Calculated properties

Ca5LaTe6 (C2/m) by r²SCAN+rVV10 (remark: metallic, and in good metals electrons carry most of the heat) => ratio of bulk modulus to shear modulus 1.62, speed of longitudinal sound waves 4.13 km/s, transverse sound velocity 2.40 km/s, Debye velocity 2.66 km/s, Debye characteristic temperature 249 K, amorphous limit of the lattice thermal conductivity 0.49 W m⁻¹ K⁻¹
baddeleyite (ZrO2), C(O)-Y(Zr) complex by PBE0 (remark: the host may rearrange around C_O(+4)) => pairing energy (> 0 is attractive) for C(O) (q = +4) + Y(Zr) (q = -1) → (C(O)-Y(Zr)) (q = +3) 1.31 eV
Mg2B24C (P-4n2), Mg vacancy, site 2c at 0 0.5 0.25 by r²SCAN with HSE06 band edges (remark: further charges may be stable) => E(-/2-) - E_VBM 0.21 eV, E_CBM - E(-/2-) 3.18 eV
Cu5Mg3B2 (P4/mbm) by a learned potential, on a structure that the potential relaxed and DFT didn't => MLIP-relaxed volume (no DFT relaxation) 12.36 Å³/atom, energy of formation ΔEf from a machine-learned interatomic potential at the geometry optimized with that potential rather than DFT 0.078 eV atom⁻¹, energy relative to competing phases from a machine-learning potential, on a geometry optimized with the potential but not with DFT 197 meV per atom
Mo3WSe8 (P-6m2) by r²SCAN with spin–orbit coupling (remark: The undoped crystal's own electrons and holes change the coefficient by 10 μV/K or more up to 10¹⁸ per cm³ at 900 K, and the second set's often at heavier doping and lower temperature too. Those values hang on the gap, and on giving electrons and holes the same relaxation time. r2SCAN usually makes a gap too narrow) => intrinsic carrier conc. (T = 600 K) 1.2e+16 cm⁻³, intrinsic carrier conc. (T = 900 K) 5.5e+17 cm⁻³
CoCaF6 (R-3) by r²SCAN+U => elastic constant C11 42.6 GPa, elastic constant C12 -0.6 GPa, elastic constant C13 19.4 GPa, elastic constant C33 61.0 GPa, elastic constant C44 35.3 GPa, elastic constant C14 -16.5 GPa
Cr2V5Mn (I4/mmm) by DFT-PBEsol => density of states within about 0.2 eV of the Fermi energy 1.045 states/eV per atom, aggregate Young's modulus Y (VRH) 155.3 GPa, elastic stiffness coefficient c11 392.1 GPa, elastic stiffness coefficient c12 154.8 GPa, elastic stiffness coefficient c13 152.2 GPa, elastic stiffness coefficient c33 394.4 GPa
glassy 58.8SiO2-17.6K2O-23.5ZnO (mol%) by r²SCAN+rVV10 (remark: a learned potential made the glass; the cells have voids; this method failed its lab check; its conductivities tend to be low) => thermal diffusivity D at T = 300 K 0.295 mm²/s
Pd3Ga2 (I4/mmm) by DFT-r2SCAN => elastic constant C11 181 GPa, elastic constant C12 168 GPa, elastic constant C13 133 GPa, elastic constant C33 222 GPa, elastic constant C44 59.2 GPa, elastic constant C66 73.5 GPa
CuCaSrSe3 (Cmcm) by r²SCAN+rVV10 => interband part of Im ε(ω) at a photon energy of 0.5 eV 18, interband part of Im ε(ω) at a photon energy of 0.75 eV 17, interband part of Im ε(ω) at a photon energy of 1 eV 5.2, interband part of Im ε(ω) at a photon energy of 1.25 eV 1.9, interband part of Im ε(ω) at a photon energy of 1.5 eV 2.4, interband part of Im ε(ω) at a photon energy of 2 eV 0.57
Pb2GeTe2F2 (P-4m2) by BLYP => volume per atom 29 Å³/atom
Rh4La2CaSb3 (P-4m2) by DFT-r2SCAN => D(EF) 0.51 per eV per atom
Rb3K3H4Cl2 (C2) by PBEsol+D3(BJ) => average electron effective mass 0.62 mₑ
UPb2TeO8 (P2_1/c), T = 300 K by DFT-r2SCAN => force from third-order IFCs as % of that from second-order IFCs at classical thermal displacements 15, four-phonon percentage of the total scattering rate of heat-carrying phonons 9, 100 × κC/(κP + κC) 13
Al4W2Sc (I4/mmm) by DFT-r2SCAN => Sc-3d N(EF) per eV per Sc atom 0.53, W-5d N(EF) per eV per W atom 0.80, Al-3p N(EF) per eV per Al atom 0.12
AlGaCu4La2 (P-3m1) by DFT-r2SCAN => CIE 1976 lightness 81, CIELAB a* -1, color parameter b* 11, metric chroma C*ab 11
W2Ba3O9 (R-3c), C(O), Wyckoff site 36f, x = -0.0, y = 0.16, z = 0.09 by DFT-HSE06 (remark: further charges may be stable) => E_CBM - E(+/2-) 1.84 eV
AuZrPO5 (C2/c) by HSE06+BSE => ground-state direct-exciton binding energy 1.083 eV, E_opt (first bright exciton) 2.958 eV, n_BSE(589 nm) 2.090
Pb6B10O21 (P-1), Be(B), 2i site, fractional coordinates 0.44, 0.57, 0.8, growth regime where this defect forms most readily by r²SCAN with HSE06 band edges (remark: further charges may be stable) => E_form (EF at midgap) 0.04 eV
NHS2O4Cl2 (P21/c) by r²SCAN+rVV10 => mean Bader atomic volume of nitrogen 13.6 Å³, mean Bader atomic volume of hydrogen 2.2 Å³, mean Bader atomic volume of sulfur 5.4 Å³, mean Bader atomic volume of chlorine 29.5 Å³, mean Bader atomic volume of oxygen 18.2 Å³
SrMg6Zn3 (P21/m) by DFT-r2SCAN => modulus of rigidity 23.2 GPa, E 58.6 GPa, Poisson's ratio 0.26, crystallographic density Dx 3.21 g/cc, K 41.0 GPa, AU 1.3
YPS (Pnma), Cl(S), on the 4c site with fractional coordinates (0.49, 0.25, 0.69) by DD-RSH-CAM => E(+/0) - E_VBM 0.85 eV, E_CBM - E(+/0) 0.01 eV
RuZnAg2O4 (C2/c) by DFT-r2SCAN => volume per atom 13 Å³/atom
Sc2AsTe (R-3m) by DFT-r2SCAN => modulus of rigidity 51.7 GPa, E 127 GPa, Poisson's ratio 0.23, crystallographic density Dx 5.29 g/cc, K 78.3 GPa, AU 0.46
NaCmNb4O12 (I4/mmm) by DFT-r2SCAN => absolute local spin moment on curium including SOC 6.47 Bohr magnetons
Pbcn AlTaO4(001) on Pnma GeSe(100) by r²SCAN+rVV10 with HSE06 band edges => band offset VBM(film) − VBM(substrate) -3.98 eV, band offset CBM(film) − CBM(substrate) -0.328 eV
Sr2SnO9P2 (C2/c) by DFT-r2SCAN => mean Bader atomic volume of strontium 16.5 Å³, mean Bader atomic volume of tin 9.8 Å³, mean Bader atomic volume of phosphorus 2.8 Å³, mean Bader atomic volume of oxygen 14.4 Å³
HfTiSe4 (P2/m) by r²SCAN+rVV10 => N(EF) with SOC 0.05 per eV per atom
Be2MgS3 (Cc), Li(Mg) by DD-RSH-CAM => E(+/-) - E_VBM 1.16 eV, E_CBM - E(+/-) 3.71 eV
glassy Si40N40O20, Bi(Si) by DFT-HSE06 (remark: this method missed its lab check in oxides; a learned potential made the glass; often inside a band) => 1σ site-to-site variation in the vertical trap level above EV, charge state change -1 to -2 0.20 eV
Zr5Te (C2/m) by DFT-r2SCAN => CIE 1976 lightness 80, CIELAB a* 1, color parameter b* 4, metric chroma C*ab 5
AmCu3SrRaO7 (Pmm2) by DFT-r2SCAN => volume per atom 13 Å³/atom